Computed values

orthorhombic copper monoselenide by r²SCAN → hyperbolic window width 0.50 eV, average interband ε₂ between 800 and 2500 nm 7.0
orthorhombic Sr2Pd4In5 (space group Fmmm) by r²SCAN → hyperbolic window width 0.00 eV, average interband ε₂ between 800 and 2500 nm 31
orthorhombic Pd3AuSn2 (space group Pmc21) by r²SCAN → hyperbolic window width 0.00 eV, average interband ε₂ between 800 and 2500 nm 32
Ba2Ag3In6 (space group P-62m) by r²SCAN → hyperbolic window width 0.00 eV, average interband ε₂ between 800 and 2500 nm 48
trigonal Li3Ag4Zn2 (space group P-3m1) by r²SCAN → hyperbolic window width 0.00 eV, average interband ε₂ between 800 and 2500 nm 34
monoclinic La4Ni2Au5 (space group P2/m) by r²SCAN → hyperbolic window width 0.00 eV, average interband ε₂ between 800 and 2500 nm 34
orthorhombic NiCu5Al2 (space group Pbam) by r²SCAN → hyperbolic window width 0.00 eV, average interband ε₂ between 800 and 2500 nm 21
tetragonal CaYRhAg (space group P4mm) by r²SCAN → hyperbolic window width 0.00 eV, average interband ε₂ between 800 and 2500 nm 27